Q: What does DFT-r2SCAN give for tetragonal MgMnRu$_{4}$Ga$_{2}$ [P4/mmm, no. 123]?
A: The formation energy per atom is -0.23 eV atom⁻¹.

Task: estimate the DFT-r2SCAN result for silicon dissolved at low concentration in D03 TaW$_{3}$ (remark: it replaces W).
Answer: ΔH$_{soln}$ (at solute saturation) 1.87 eV and solute misfit volume -2.2 Å³ per solute atom

Q: What does DFT-r2SCAN give for triclinic Bi$_{8}$IrO$_{15}$ [P1, no. 1]?
A: The bulk modulus B is 42 GPa.

Q: What does DFT-PBEsol give for tetragonal Sn$_{4}$GeTe$_{5}$ [I4, no. 79]?
A: The formation energy per atom is -0.24 eV atom⁻¹.

Task: estimate the r²SCAN+rVV10 result for tetragonal AgAuGa$_{2}$Te$_{4}$ [I$\bar{4}$, no. 82].
Answer: second-order elastic constant C$_{11}$ 70.7 GPa, second-order elastic constant C$_{12}$ 45.3 GPa, second-order elastic constant C$_{13}$ 45.4 GPa, second-order elastic constant C$_{33}$ 66.4 GPa, second-order elastic constant C$_{44}$ 25.5 GPa and second-order elastic constant C$_{66}$ 27.9 GPa

Q: What does DFT-r2SCAN give for IrIn2 [C2/m] (+1.5% biaxial strain in the (001) plane)?
A: The electronic DOS in a window of about ±0.2 eV centered on the Fermi energy is 0.442 states/eV per atom, the strain energy is 3.272 meV/atom and the average in-plane stress (σ$_{xx}$ + σ$_{yy}$)/2 (tensile > 0) is 1.582 GPa.

Task: estimate the PET-OMat-S (machine-learned potential) result for Pb2SeTe [R-3m].
Answer: atomic volume 32.6 Å^3/atom

Task: estimate the DFT-r2SCAN result for monoclinic Ag$_{2}$VF$_{7}$ [C2/c, no. 15].
Answer: E$_{hull}$ 56 meV/atom, atomisation energy per atom 3.88 eV atom⁻¹ and D$_{calc}$ 4.76 g cm⁻³

Task: estimate the DFT-r2SCAN result for orthorhombic CdCu$_{2}$O$_{3}$ [Pmmn, no. 59].
Answer: highest Gamma-point phonon wavenumber of the calculated cell 577.0 1/cm

Task: estimate the rev-vdW-DF2 result for monoclinic LaAg$_{3}$Ga [Cm, no. 8].
Answer: calculated VBM–CBM gap 0.00 eV

Q: What does SCAN+rVV10 give for Hf2SnGeO8 [C222]?
A: The formation energy per atom is -2.83 eV atom⁻¹.

Task: estimate the DFT-HSE06 result for γ-indium monoselenide [R3m, no. 160].
Answer: calculated lowest direct bandgap 1.15 eV and calculated energy gap including spin-orbit interaction 1.12 eV
Experiment gives it a smallest direct gap of 1.35 eV (rhombohedral) and a band gap of 1.25 eV (γ, single crystal, 298 K, PL peak energy, exfoliated multilayer flake about 20 nm thick, photoluminescence).

Q: What does DFT-r2SCAN give for NiAgAs2 [P-3m1]?
A: The free-carrier plasma energy without interband screening is 5.33 eV, the minimum Drude plasma frequency over polarization directions is 4.05 eV, the lowest bulk plasmon energy is 17.12 eV, the plasmonic FOM (−Re ε/Im ε) at 633 nm is 0.23, the solar absorptance α$_{s}$ (opaque) is 39 % and the visible light transmittance of a 10 nm film is 20 %.

Q: What does DFT-r2SCAN give for triclinic Ba$_{5}$Ti$_{2}$N$_{6}$ [P$\bar{1}$, no. 2]?
A: The wavenumber of the highest-lying longitudinal polar phonon is 765 1/cm.

Q: What does DFT-r2SCAN give for the 119Sn nuclear gamma resonance (NGR) spectrum of rhombohedral MgSn [R$\bar{3}$m, no. 166]?
A: The tin isomer shift referenced to SnO$_{2}$ or CaSnO$_{3}$ is 2.36 mm/s, the Mössbauer quadrupole splitting of tin is 2.17 mm/s, the main component V$_{zz}$ of the EFG tensor at Sn is -26.1 ×10²¹ V/m² and the EFG asymmetry parameter η at the Sn site is 0.00.

Task: estimate the DFT-r2SCAN result for monoclinic Ba$_{2}$Fe$_{2}$Si$_{2}$C [C2/m, no. 12].
Answer: average Bader charge of Ba 1.25 e, average Bader charge of Fe 0.00 e, average Bader charge of Si -0.65 e and average Bader charge of C -1.19 e

Task: estimate the r²SCAN shifted to the HSE06 gap result for TlAc2OsO8 [P-1].
Answer: static refractive index n(0) 2.47, clamped-ion dielectric permittivity ε(∞) 6.09, real refractive index (589 nm) 2.54, long-wavelength birefringence 0.375, birefringence at 589 nm 0.733 and photon energy hν at the 1 per micron onset of direct absorption 1.53 eV

Task: estimate the DFT-r2SCAN result for rhombohedral La$_{2}$Fe$_{3}$Co [R$\bar{3}$m, no. 166].
Answer: bulk resistivity times mean free path along the axis where the product is largest 14.0 ×10⁻¹⁶ Ω m² and degree of transport spin polarisation -8 %

Task: estimate the DFT-r2SCAN result for monoclinic Au$_{3}$Zn$_{2}$Sn$_{2}$ [C2/m, no. 12].
Answer: main component V$_{zz}$ of the EFG tensor at Zn 4.58 ×10²¹ V/m², EFG asymmetry parameter η at the Zn site 0.02, magnitude of the Zn quadrupole coupling constant 13.5 MHz, highest pure quadrupole resonance frequency of zinc 4.05 MHz, main component V$_{zz}$ of the EFG tensor at Sn 5.40 ×10²¹ V/m² and EFG asymmetry parameter η at the Sn site 0.01

Q: What does r²SCAN+rVV10 shifted to the HSE06 gap give for monoclinic Tl$_{3}$Sc$_{2}$CrSe$_{6}$ [C2/m, no. 12]?
A: The static refractive index n(0) is 3.14, the clamped-ion dielectric permittivity ε(∞) is 9.89, the real refractive index (589 nm) is 3.51, the long-wavelength birefringence is 0.134, the birefringence at 589 nm is 0.306 and the photon energy hν at the 1 per micron onset of direct absorption is 1.26 eV.

Task: estimate the DFT-r2SCAN result for Sc4CoPt2Zn [R-3m].
Answer: logarithmic volume derivative of the magnetic moment 0.83 and bulk modulus −V(∂P/∂V) 122 GPa

Q: What does DFT-HSE06 give for orthorhombic LaCrS$_{3}$ [Pnma, no. 62]?
A: The calculated lowest direct bandgap is 1.28 eV and the calculated energy gap including spin-orbit interaction is 1.25 eV.

Q: What does Boltzmann equation in r²SCAN give for rhombohedral CdAlSbTe [R3m, no. 160]?
A: The r2SCAN BTE coherent share of κ$_{lat}$ at 300 K is 0.50 %, the lattice thermal conductivity anisotropy ratio κ$_{max}$/κ$_{min}$ at 300 K (BTE, r2SCAN) is 1.40, the lattice thermal conductivity along the least conductive direction at 300 K (BTE, r2SCAN) is 7.00 W/m-K, the mean relative spectral width of the phonon modes at 300 K from Boltzmann transport theory at the r²SCAN level is 0.86 % and the average κ$_{L}$ (r2SCAN, 300 K) is 8.86 W/m-K.

Q: What does DFT-r2SCAN give for rhombohedral Ba$_{6}$RhPt$_{2}$Au [R3, no. 146]?
A: The modulus of elasticity in shear is 10.3 GPa, the elastic modulus (E) is 27.2 GPa, the Poisson ratio is 0.32, the D$_{calc}$ is 6.38 g cm⁻³, the bulk modulus −V(∂P/∂V) is 25.7 GPa and the universal anisotropy factor A$_{U}$ is 0.26.